Computed values

- Pd6AuAl2 in Fmmm: MACE-MPA-0 (machine-learned potential) (remark: without LO-TO splitting) highest-frequency Γ mode without LO–TO splitting 238 cm^-1
- Cs3K2HgF9 in P-3m1: r2SCAN shifted to the HSE06 gap calculated absorption onset relative to the band gap 0.03 eV, threshold energy for direct absorption of 10 per micrometer 1.15 eV, direct optical absorption coefficient α at λ = 589 nm 0.00 per μm, ideal PCE at 0.5 μm absorber thickness (direct transitions only) 18.0 %
- Sr3Mg2 in P4/mmm, tetragonal, V(Sr)⁰ (site 1 of 4), 40-atom simulation cell: r²SCAN mean outward NN displacement Δr around the defect -0.351 Å, largest host-atom relaxation distance 0.674 Å
- R-3m Ti5Al2C3(0001) on P63mc PbI2(0001) [4H polytype]: r2SCAN+rVV10 with HSE06 band edges (remark: this method failed a lab check: a barrier's change between two metals on one substrate) hole Schottky barrier 1.16 eV
- CoPt4Ni in P4/mmm, tetragonal, +0.75% uniaxial deformation along [100]: GGA-PBEsol lowest ω_opt(Γ) (< 0 if imaginary) 67.83 cm^-1
- vertical Mo0.75W0.25Se2/ZrS2 heterostructure of monolayers: r2SCAN+rVV10 with HSE06 band edges (remark: this method failed a lab check: barrier for holes) valence-band offset (ZrS2 minus Mo0.75W0.25Se2) -1.397 eV
- ScNiRhPt in Pmmm, orthorhombic: r²SCAN (remark: metallic, and in good metals electrons carry most of the heat) B/G 2.14, longitudinal wave velocity 5.16 km/s, transverse sound velocity 2.77 km/s, vm 3.09 km/s, θD 378 K, minimal lattice thermal conductivity (k_min) 1.0 W/(m K)
- delta′-SrSiO3 in P21/c, monoclinic, V(O), 4e Wyckoff site, (x, y, z) = (0.4, 0.63, 0.55): r2SCAN with HSE06 band edges (remark: further charges may be stable) (0/+2) CTL above the VBM 3.55 eV, (0/+2) CTL below the CBM 2.96 eV
- K3FeO4 in I4/mmm: SCAN+rVV10 max. atomic spin moment ms 2.994 Bohr magnetons
- PdAgAu2 in P4/mmm, tetragonal: r²SCAN calculated Eg^SOC 0.00 eV
- GeSi3C3Sn in Amm2, orthorhombic, (010)-oriented surface, film thickness 13.8 Å: optPBE-vdW (remark: doubtful: it includes the strain energy of another functional's geometry) surface energy γ 1.39 J m⁻²
- GeTaWS7 in P2/m, monoclinic: r2SCAN+rVV10 density 5.30 g/cm^3, formation energy ΔEcp relative to the most competing phases 69 meV/atom, cohesive energy Ec 4.94 eV atom⁻¹, DOS at the Fermi level 0.09 per eV per atom
- Cu2ZrSn in P63/mmc, hexagonal, Si(i): r²SCAN (remark: with the framework broken) binding energy for single-Si insertion -1.88 eV
- La2Co3NiAs4 in P-4m2, tetragonal: r²SCAN La 5d partial density of states at the Fermi level per eV per La atom 0.40, La 4f partial density of states at the Fermi level per eV per La atom 0.089, Co 3d partial density of states at the Fermi level per eV per Co atom 0.61, Ni 3d partial density of states at the Fermi level per eV per Ni atom 0.36, As 4s partial density of states at the Fermi level per eV per As atom 0.023, As 4p partial density of states at the Fermi level per eV per As atom 0.21
- PbSe3 in P21/m: r2SCAN+rVV10 electron mass parallel to the b-axis 0.20 m₀, electron effective mass at 8° from c* 0.21 m₀, effective mass of electrons at an angle of 8° to the crystallographic a axis 0.99 m₀
- SrLu2O4 in Cmcm, orthorhombic: PBE0 (remark: without LO-TO splitting) highest-frequency Γ mode without LO–TO splitting 619 cm^-1